DFT results

| crystal | space group | method | shear modulus [GPa] | Young's modulus [GPa] |
|---|---|---|---|---|
| Zr13Re2 | I4/m | r2SCAN | 31 | 85 |